Simulation summary

tetragonal BaCuRuAs$_{2}$ in I-4m2 by r²SCAN => cell volume 213.6 Å³, number of formula units Z 2
RaAc3Bi4 in Pm-3m by r2SCAN+rVV10 => unit cell volume (8 atoms) 337.1 Å³
orthorhombic LuBeF$_{5}$ in I2$_{1}$2$_{1}$2$_{1}$ by r²SCAN => cell volume V 363.4 Å³, number of formula units Z 4
BaCuGa2 in Cmcm by GGA-PBEsol => volume of the conventional unit cell 352.5 Å³, number of atoms in the cell 16, volume per atom 22.03 Å³
MgPbHgSnTe4 in P2/m by PET-MAD-S 1.6 (machine-learned potential) => conventional cell volume 245.7 Å³, number of formula units Z 1
hexagonal TlScS$_{2}$ in P6$_{3}$/mmc by r²SCAN => volume of the conventional unit cell 185.7 Å³, number of formula units Z 2
monoclinic In$_{2}$S$_{2}$Se in C2 by rev-vdW-DF2 => conventional cell volume (20 atoms) 482.1 Å³
rock-salt TiN by GGA-PBE => cell volume V (8 atoms) 76.73 Å³
trigonal Ta$_{3}$Nb$_{3}$CN$_{2}$ in P3m1 by BLYP => volume of the unit cell 128.5 Å³, number of formula units Z 1
As4GeS8 in F-43m by PET-OMat-S (machine-learned potential) => unit cell volume 1216 Å³, number of atoms in the cell 52, volume per atom 23.38 Å³
CsCoO2 in Cmce by r2SCAN+U => volume of the unit cell 618.9 Å³, number of formula units Z 8
cubic LuNi$_{2}$Al in F-43m by r²SCAN => conventional cell volume 239.4 Å³, number of atoms in the cell 16